DFT results

Compound & Method & Result \\
\hline
[Cd(pz)2(ZrF₆)] (pz = pyrazine) & PBE-D4 & free diameter of the channel bottleneck 4.30 angstrom; energy released on binding CO₂ 46.2 kJ/mol; energy released on binding C₂H₂ 48.2 kJ/mol \\
[Zn(pz)2(SiF₆)] (pz = pyrazine) & PBE-D4 & free diameter of the channel bottleneck 3.50 angstrom; energy released on binding CO₂ 48.2 kJ/mol; energy released on binding C₂H₂ 51.8 kJ/mol; E_b(Xe) 35.3 kJ/mol \\